Simulation summary

Formula & Space group & Case & Method & Theoretical smallest direct gap [eV] \\
\hline
orthorhombic ordered Ga$_{0.5}$Al$_{0.5}$P$_{0.5}$As$_{0.5}$ & Pmm2, No. 25 & (001) plane strained biaxially by -2% & evGW@r²SCAN & 2.365 \\
orthorhombic ordered In$_{0.8}$Al$_{0.2}$P$_{0.2}$As$_{0.8}$ & Imm2, No. 44 & ε_[100] = +2%, uniaxial & SOGGA11 & 0.309 \\